DFT results

Formula & Symmetry & Functional & MAE/V [MJ/m³] & Magnetic anisotropy ΔE [meV per magnetic atom] \\
\hline
vanadium(IV) selenide (VSe2) & P63/mmc, #194 & r²SCAN+SOC & -1.02 & -0.39 \\